DFT results

DFT-r2SCAN gives Ru2CuAl3 (space group Cmmm, #65) a size of the Cu NMR quadrupolar coupling C_Q of 25.5 MHz and a position of the highest-frequency peak in the copper NQR spectrum of 12.8 MHz.

DFT-r2SCAN gives CsGa7 (space group R-3m, #166) a DOS at the Fermi level of 0.20 per eV per atom.

r2SCAN+rVV10 predicts that Ag2PdCl5 (space group Cmcm, #63) has an imaginary part of the dielectric constant due to interband transitions at 0.5 eV of 0.73, an imaginary part of the dielectric constant due to interband transitions at 0.75 eV of 2.9, an imaginary part of the dielectric constant due to interband transitions at 1 eV of 3.6, an imaginary part of the dielectric constant due to interband transitions at 1.25 eV of 3.3, an imaginary part of the dielectric constant due to interband transitions at 1.5 eV of 3.0 and an imaginary part of the dielectric constant due to interband transitions at 2 eV of 4.5.

r2SCAN with HSE06 band edges predicts that the Cu interstitial (Cu_i) in monoclinic HfO2 (space group P21/c, #14) (remark: further charges may be stable) has a (2+/3+) CTL below the CBM of 4.78 eV, a (+/2+) CTL above the VBM of 2.29 eV, a (+/2+) CTL below the CBM of 3.40 eV, a (−/+) CTL above the VBM of 4.67 eV and a (−/+) CTL below the CBM of 1.02 eV.